At the r²SCAN+rVV10, corrected for spin-orbit coupling level, orthorhombic KGaSnSe4 (space group I222, #23) shows an E_f of -0.82 eV/atom.
At the r²SCAN level, tetragonal BaPdSn6 (space group P4/mmm, #123) shows a DOS at E_F of 0.54 per eV per atom.
According to r²SCAN+D3(BJ), I(Se) (site 4 of 7) in trigonal NbW3Se7Te (space group P3m1, #156) (1 of 21 replaced) has an a of 3.372 Å, a c-axis lattice parameter of 26.47 Å, a mean distance between the dopant and its 3 nearest neighbours of 2.809 Å and a lattice volume change on a per-atom basis of 1.457 %.
At the r²SCAN+rVV10 level, rhombohedral PtSn3S8 (space group R-3m, #166) (remark: without LO-TO splitting) shows an ω_max(Γ) of 337 cm-1.